Simulation summary

Crystal & Symmetry & Case & Functional & Remark & Electronic heat capacity coefficient γ [mJ/(mol K²)] \\
\hline
Ru4FeIr4 & I4/mmm & (101) facet, 10.2 Å slab & PBEsol+DMFT & - & 71.559 \\
SrCaPd2CuGe3 & P1 & -1% [001] uniaxial strain & PBEsol+DMFT & - & 10.200 \\
Mo6Co & I4/mmm & - & PBEsol+DMFT & - & 46.312 \\
V4ZnInN2 & P-6m2 & - & PBEsol+DMFT & - & 19.328 \\
Ba2CoPtN & P4/mmm & at 6 GPa & PBEsol+DMFT & - & 88.35 \\
ScNb3Zr2 & P-62m & - & PBEsol+DMFT & - & 20.760 \\
SrTaNiAs2 & F222 & - & PBEsol+DMFT & - & 10.745 \\
HfTiNi2Si2 & Amm2 & (001)-plane biaxial strain: +1.5% & PBEsol+DMFT & - & 9.414 \\
Zr2NiSi & Pmma & - & PBEsol+DMFT & - & 8.300 \\
TiPtAl & P63/mmc & -1.2% uniaxial strain along [11-20] & PBEsol+DMFT & - & 5.727 \\
PdNi2Zn & P4/mmm & - & PBEsol+DMFT & - & 44.20 \\
Co2NiAg & P4mm & - & PBEsol+DMFT & - & 81.48 \\
Ni2AgCuIn2 & P3m1 & - & PBEsol+DMFT & - & 8.658 \\
W2Mo3N5 & P-6m2 & - & PBEsol+DMFT & - & 14.25 \\
Li5Ni & P-62m & - & PBEsol+DMFT & - & 6.258 \\
Sr3Ni & P6322 & - & PBEsol+DMFT & - & 1.920 \\
Mn3Sn2 & R-3m & - & PBEsol+DMFT & not the ground state & 61.55 \\
V8N & P42/mnm & - & PBEsol+DMFT & - & 28.494 \\
Nb4O5 & P42/nmc & -0.8% biaxial strain in the (110) plane & PBEsol+DMFT & - & 4.536 \\
V2FeCo & P4/mmm & - & PBEsol+DMFT & - & 47.08 \\
AgCo2Sn4 & R-3m & - & PBEsol+DMFT & - & 10.955 \\
Ti3Au4 & I4/mmm & - & PBEsol+DMFT & - & 19.726 \\
CrIr2Rh & P4/mmm & - & PBEsol+DMFT & - & 21.336 \\
Ta4VC2N3 & P3m1 & - & PBEsol+DMFT & - & 12.32 \\